{"compound": "orthorhombic Mn2Pd5In", "space_group": "Pbam, no. 55", "method": "DFT (r2SCAN)", "site-projected magnetic moment of Mn [μ_B]": 4.20, "site-projected magnetic moment of In [μ_B]": -0.03}